DFT results

| formula | symmetry | theory | remark | result |
|---|---|---|---|---|
| monoclinic Fe₄Al₁₃ | - | r2SCAN+D3 | in its own antiferromagnetic order | total magnetic moment per formula unit 0.00 μB |
| SrSb | P-62m, #189 | r2SCAN meta-GGA | - | magnetic moment per formula unit 0.00 μB |
| VAu₃ | P4/mmm, #123 | DFT-LDA | - | total magnetic moment per formula unit 0.00 μB |
| Bi₂AuO₄Br | I4/mcm, #140 | r2SCAN+rVV10 | - | magnetic moment 0.00 μB per formula unit |
| Sr₄TlGe₃ | Imm2, #44 | r2SCAN meta-GGA | - | net moment 0.00 μB/formula unit |
| CsCl-type CaHg | - | r2SCAN meta-GGA | - | magnetic moment 0.00 μB/formula unit |
| wurtz-kesterite CZGS | - | r2SCAN meta-GGA | - | total magnetic moment per formula unit 0.00 μB |
| Ti3VN4 | P63/mmc | r2SCAN meta-GGA | - | total magnetic moment per formula unit 0.00 μB |
| GdAsO4 | I41/amd | r2SCAN meta-GGA | - | net moment 0.00 μB/formula unit |
| Y2ScCS2 | P63/mmc | DFT (PBEsol) | the magnetic order is undecided | total spin moment per formula unit 0.17 μB |
| Ba5MgSc2Mo2O15 | P63/mmc | HSE06 hybrid DFT | - | total moment μ_tot 0.00 μB per formula unit |
| Ba5(BO3)3Br | P63/m | r2SCAN meta-GGA | - | total spin moment per formula unit 0.00 μB |
| Co3PtPd | R3m | optPBE-vdW | another spin order may be lower | total spin moment 5.82 μB per formula unit |
| Ta₃NbMo₂C₂N₄ | Amm2, #38 | r2SCAN meta-GGA | - | total moment μ_tot 0.00 μB per formula unit |
| MgNiGe | P4/nmm, #129 | DFT (PBEsol) | - | total moment μ_tot 0.00 μB per formula unit |
| K2Pd3Ge3 | P4/nmm | r2SCAN+rVV10 | - | total spin moment 0.00 μB/formula unit |